DFT results

HSE predicts that CdZn4Se5 [R3m] (-2.25% biaxial strain in the (0001) plane, other dimensions held) has a mean distance to the nearest neighbour of 2.453 Å, a shortest distance from Cd to its first shell of neighbours of 2.571 Å and a longest distance from Cd to its first shell of neighbours of 2.611 Å.
r²SCAN gives Na(ClO2)F2 [Cmcm, No. 63] a gap slope with pressure of 70.5 meV/GPa, a theoretical gap slope with log volume of -1.47 eV, a theoretical least direct gap slope with log volume of -1.47 eV and a hydrostatic bulk modulus of 20.9 GPa.
HSE gives Ce2PuTaN6 [P2_1/c, No. 14] a theoretical least direct gap of 1.74 eV.
r²SCAN gives CaPdF6 [P-31c, No. 163] a mean Bader charge (Ca) of 1.73 e, a mean Bader charge (Pd) of 1.94 e and a mean Bader charge (F) of -0.61 e.
r²SCAN gives W2Cr3B4 [P21/c] a states at the Fermi level per eV per atom of its element (W 5d) of 0.56, a states at the Fermi level per eV per atom of its element (Cr 3d) of 1.15 and a states at the Fermi level per eV per atom of its element (B 2p) of 0.075.
r2SCAN+rVV10 predicts that NaPu5Cl12 [C2/m] has a net spin moment (with spin-orbit coupling) of 28.32 μB per formula unit.
PET-OMat-S (machine-learned potential) predicts that PdNiSi [P4/nmm, No. 129] has a shear modulus (Hill average) of 60.93 GPa, a Young's modulus (Hill average) of 164.6 GPa, an elastic constant C11 of 224.0 GPa, an elastic constant C12 of 164.3 GPa, an elastic constant C13 of 141.5 GPa and an elastic constant C33 of 321.6 GPa.
r²SCAN predicts that Nb substituting for Al (site 3 of 3) in Al4CO4 [Cmc21] (12.5% Nb) (remark: doubtful: differences from other cells or methods may come from unequal k-meshes, smearings or other settings) has a largest spin moment on one atom of 0.883 μB.
r²SCAN predicts that Ca2CuGeSi2 [Fmmm] has a permittivity at 633 nm (ε1) of 14 and a permittivity at 633 nm (ε2) of 13.
r2SCAN + spin-orbit coupling predicts that hole carriers in CaCd2As2 [P-3m1, No. 164] (remark: The undoped crystal's own electrons and holes change the coefficient by 10 μV/K or more up to 10¹⁸ per cm³ at 900 K, and the second set's often at heavier doping and lower temperature too. Those values hang on the gap, and on giving electrons and holes the same relaxation time. r2SCAN usually makes a gap too narrow. HSE06 gives these bands a gap of 0.87 eV) has a Seebeck coefficient at 300 K (doping 1e+18 per cm³) of 384 μV/K, a Seebeck coefficient at 300 K (doping 1e+19 per cm³) of 222 μV/K, a Seebeck coefficient at 300 K (doping 1e+20 per cm³) of 108 μV/K and a Seebeck coefficient at 300 K (doping 1e+21 per cm³) of 36 μV/K.
r2SCAN + spin-orbit coupling gives K2NaInAs2 [Ibam] (remark: The undoped crystal's own electrons and holes change the coefficient by 10 μV/K or more up to 10¹⁸ per cm³ at 900 K, and the second set's often at heavier doping and lower temperature too. Those values hang on the gap, and on giving electrons and holes the same relaxation time. r2SCAN usually makes a gap too narrow. HSE06 gives these bands a gap of 1.37 eV) a undoped conductivity over relaxation time (900 K) of 0.0052 ×10¹⁸ per Ω m s.
r²SCAN gives ScCoNiP2 [I-4m2, No. 119] a volume of 12.8 Å³/atom.
r²SCAN gives Zn2SnSiP4 [I-4, No. 82] a volume of 20.7 Å³/atom.
r²SCAN predicts that Li13In3 [Fd-3m, No. 227] (remark: metallic, and in good metals electrons carry most of the heat) has a bulk over shear modulus of 1.23, a longitudinal sound speed of 4.40 km/s, a transverse sound speed of 2.75 km/s, a mean sound speed of 3.03 km/s, a Debye temperature of 342 K and a minimum lattice thermal conductivity of 0.79 W/(m K).
WC gives Sb6TeSe3 [Pm, No. 6] a theoretical band gap of 0.00 eV.
r²SCAN gives ScTeS [Cmcm, No. 63] a resistivity rise at 300 K of 0.36 % per K, a resistivity at 77 K of 5.7 μΩ cm, a resistivity of 8nm wire along best of three axes at 300 K of 16 μΩ cm, a current weighted mean free path at 300 K of 7.2 nm, a Drude lifetime at 300 K of 10 fs and an electronic thermal conductivity by Wiedemann Franz at 300 K of 20 W/(m K).
r²SCAN predicts that V2MnCoIr2Ga2 [P-4m2, No. 115] has a states at the Fermi level per eV per atom of its element (V 3d) of 0.85, a states at the Fermi level per eV per atom of its element (Mn 3d) of 0.82, a states at the Fermi level per eV per atom of its element (Co 3d) of 0.17, a states at the Fermi level per eV per atom of its element (Ir 5d) of 0.38, a states at the Fermi level per eV per atom of its element (Ga 4s) of 0.021 and a states at the Fermi level per eV per atom of its element (Ga 4p) of 0.13.
r²SCAN gives Y3Mg7 [C2/m, No. 12] a permittivity at 633 nm (ε1) of -5.8 and a permittivity at 633 nm (ε2) of 18.
GGA-PBEsol gives TiW2TaSi4 [Pmm2, No. 25] a lowest optical phonon at the zone centre (negative if imaginary) of 41.34 cm⁻¹.
r²SCAN gives KHoBeF6 [P2_1/m, No. 11] (remark: 4f levels left out) an energy above hull of 0.0 meV/atom and a density of 4.67 g/cm³.
HSE predicts that Ta2Ti3Mn [R-3m] has a lowest optical phonon at the zone centre (negative if imaginary) of 130.9 cm⁻¹.
r2SCAN+U gives ZnNiO2 [R-3m] (remark: without LO-TO splitting) a highest zone-center phonon of 538 cm-1.
HSE06 + spin-orbit coupling predicts that electrons in Ba2TaN3 [C2/c] has a Seebeck coefficient at 900 K (doping 1e+18 per cm³) of -661 μV/K, a Seebeck coefficient at 900 K (doping 1e+19 per cm³) of -463 μV/K, a Seebeck coefficient at 900 K (doping 1e+20 per cm³) of -269 μV/K and a Seebeck coefficient at 900 K (doping 1e+21 per cm³) of -116 μV/K.
r²SCAN gives Sr2Rh4CuSn3 [P-4m2] a volume of 21.1 Å³/atom.